First-principles data

When Rb2CsI3 (P-3m1) is calculated with PET-OMAD-S (machine-learned potential), the unit cell volume (6 atoms) is 256.9 Å³. When AlGaO3 (R-3) is calculated with MACE-MPA-0+D3(BJ) (machine-learned potential), the unit-cell volume (hexagonal axes, 30 atoms) is 275.3 Å³. We ran rVV10 on Ge3S2Se3Te (P3m1) and found that its unit cell volume is 211.3 Å³, its number of atoms in the cell is 9 and its volume per atom is 23.48 Å³. We ran r2SCAN meta-GGA on AuAgPdY (F-43m) and found that its volume of the unit cell is 309.8 Å³ and its number of atoms in the cell is 16. When Ge2InSbTe5 (P3m1) is calculated with rev-vdW-DF2, the volume of the unit cell (Z = 1) is 267.9 Å³. When silicon(IV) selenide (I-42d) is calculated with PBEsol+D3 (remark: doubtful: it relaxed to a cell whose proportions differ from the given one's by over 8%), the volume of the unit cell (12 atoms) is 296.1 Å³ and the volume per atom is 24.67 Å³. When TiCrC (P4/nmm) is calculated with DFT (PBEsol), the unit cell volume (Z = 2) is 63.59 Å³. We ran r2SCAN+rVV10 on TiCu2Na2Te4 (C2/m) and found that its unit-cell volume (Z = 2) is 436.3 Å³. When TaHg2TlO6 (R-3) is calculated with r2SCAN+rVV10, the cell volume (hexagonal axes) is 396.3 Å³ and the number of formula units Z is 3. We ran r2SCAN meta-GGA on CuNiY (Pmma) and found that its cell volume is 106.0 Å³ and its number of atoms in the cell is 6. We ran HSE06 hybrid DFT on Al4InP2As3 (I-4m2) and found that its volume of the unit cell is 458.0 Å³ and its number of formula units Z is 2. We ran CHGNet 0.3.0+D3(BJ) (machine-learned potential) on Ni2SrF6 (C2/m) and found that its cell volume is 253.1 Å³, its number of atoms in the cell is 18 and its volume per atom is 14.06 Å³. When Hg5S3Te2 (I-4m2) is calculated with Stillinger-Weber (force field), the conventional cell volume is 564.6 Å³ and the number of formula units Z is 2. We ran DFT (PBE) on TiSi3C3Sn (P3m1) and found that its conventional cell volume (Z = 1) is 113.0 Å³ and its volume per atom is 14.12 Å³. We ran r2SCAN meta-GGA on HgMgPbF6 (P-31c) and found that its volume of the conventional unit cell is 281.3 Å³ and its number of formula units Z is 2. We ran PET-OMAD-S (machine-learned potential) on ScAgGeS4 (I-4) and found that its unit cell volume (Z = 2) is 339.2 Å³. We ran DFT-LDA on ZrTiCN (R3m) and found that its conventional cell volume (hexagonal axes) is 129.2 Å³ and its number of atoms in the cell is 12. When KCr4O8 (I4/m) is calculated with r2SCAN meta-GGA, the volume of the unit cell is 279.0 Å³ and the number of formula units Z is 2. We ran PET-OMat-S (machine-learned potential) on NiPtGeSi (P4mm) and found that its unit cell volume is 56.77 Å³ and its number of formula units Z is 1. When K6SbPTe8 (Amm2) is calculated with r2SCAN meta-GGA, the volume of the conventional unit cell (Z = 2) is 1236 Å³. We ran r2SCAN+SOC on InPdPt (C2/m) and found that its cell volume (Z = 4) is 198.9 Å³. We ran DFT-LDA on MgSiPAs (I212121) and found that its conventional cell volume is 346.8 Å³ and its number of atoms in the cell is 16. We ran r2SCAN+rVV10 on SnSi3Ge4 (P-43m) and found that its conventional cell volume is 183.3 Å³ and its number of formula units Z is 1. When Ir5La7 (C2/m) is calculated with r2SCAN+rVV10, the unit cell volume (24 atoms) is 659.5 Å³. When Ni4CdZnO8 (F-43m) is calculated with PET-OMat-S (machine-learned potential), the unit cell volume is 615.0 Å³ and the number of formula units Z is 4. When Ag2S3 (R-3m) is calculated with r2SCAN+D3(BJ), the volume of the unit cell (hexagonal axes, Z = 3) is 262.9 Å³. We ran r2SCAN meta-GGA on TiZnCu2S2Se2 (Aem2) and found that its volume of the conventional unit cell is 654.4 Å³ and its number of formula units Z is 4. We ran PET-OMat-S (machine-learned potential) on V4Ta3Hf (P4/mmm) and found that its unit cell volume (Z = 1) is 131.6 Å³ and its volume per atom is 16.45 Å³. We ran r2SCAN meta-GGA on gahnite (zinc aluminate) and found that its unit cell volume is 527.0 Å³, its number of atoms in the cell is 56 and its volume per atom is 9.410 Å³. When Eu2Cs3I2Br5 (I4/mmm) is calculated with r2SCAN+rVV10, the unit cell volume is 1044 Å³ and the number of formula units Z is 2. We ran DFT (PBEsol) on Sn2ZnMg3O8 (R-3m) and found that its conventional cell volume (hexagonal axes) is 476.8 Å³, its number of atoms in the cell is 42 and its volume per atom is 11.35 Å³. We ran AM05 on RuPd3Ge2Si2 (Pm) and found that its cell volume V is 118.4 Å³ and its number of atoms in the cell is 8.